Crystal; Theory; Remark; Result
molybdenum ditelluride/tungsten ditelluride van der Waals heterostructure; HSE06 with r2SCAN's spin-orbit shift; -; "theoretical bandgap of WTe2 1.14 eV; theoretical bandgap of MoTe2 1.37 eV"
MoSeS on Mo0.75W0.25S2; HSE06 with r2SCAN's spin-orbit shift; -; "theoretical bandgap of Mo0.75W0.25S2 2.06 eV; theoretical bandgap of MoSeS 1.94 eV"
ZrSSe/platinum ditelluride van der Waals heterostructure; HSE06 with r2SCAN's spin-orbit shift; unreliable, as it has next to no gap; "theoretical bandgap of PtTe2 0.646 eV; theoretical bandgap of ZrSSe 1.38 eV"
WSeS on Mo0.75W0.25S2; HSE06 with r2SCAN's spin-orbit shift; -; "theoretical bandgap of Mo0.75W0.25S2 2.064 eV; theoretical bandgap of WSeS 1.904 eV"